DFT results

Crystal, Space group, Theory, Remark, Result
AlY3N, Pm-3m, r²SCAN, -, cell volume 108.5 Å³; number of formula units Z 1; volume per atom 21.69 Å³
LuCaNa3Se4, P-43m, SevenNet-l3i5 (machine-learned potential), -, unit-cell volume 276.0 Å³; number of formula units Z 1
Zn4LaBa, P6/mmm, AM05, -, unit cell volume (6 atoms) 146.8 Å³
ZrCaNa2O4, P1, r²SCAN, -, unit cell volume 102.3 Å³; number of formula units Z 1
Ag2Sc3In, P4/mmm, OFR2, -, cell volume V 121.8 Å³; number of atoms in the cell 6; volume per atom 20.30 Å³
Al5CuSr3, P-62m, r²SCAN, -, cell volume 240.1 Å³; number of formula units Z 1
HgNaAsO4, Cmcm, r²SCAN, -, unit cell volume (Z = 4) 394.0 Å³
platinum, -, PBE, -, unit cell volume (4 atoms) 62.44 Å³
Mg5S3Se2, R3m, LDA, -, volume of the conventional unit cell (hexagonal axes) 712.7 Å³; number of formula units Z 3
HfVTi2N4, I4/mmm, PBEsol, not the ground state; doubtful, volume of the conventional unit cell 155.3 Å³; number of atoms in the cell 16
In3Ti4Zr2N3, C2/c, r²SCAN, -, volume of the unit cell (Z = 4) 735.4 Å³
MoV11, Immm, HSE12s, doubtful: it relaxed to a cell whose proportions differ from the given one's by over 8%, unit cell volume 317.0 Å³; number of atoms in the cell 24; volume per atom 13.21 Å³
barium aluminum niobate, Fm-3m, r²SCAN, -, unit cell volume 507.2 Å³; number of formula units Z 4
Cd2K2OSe2, C2/m, vdW-DF-cx, -, unit cell volume 350.2 Å³; number of atoms in the cell 14
Sr2CdPSb, Cmc21, r²SCAN, -, cell volume (20 atoms) 609.6 Å³
Sc3La5Sb8, R-3m, r²SCAN, -, "unit-cell volume (hexagonal axes, Z = 3) 1516 Å³"